Computed values

At the r2SCAN+rVV10 level, a PtGe₂ (010) [Pnnm]/As₂SO₆ (001) [P2₁2₁2] junction shows a minimum interfacial distance of 2.51 Å and an interfacial dipole shift of 0.22 eV. At the r²SCAN level, Li2ThP2 (P-3m1) (remark: without LO-TO splitting) shows an ω_max(Γ) of 370 cm-1.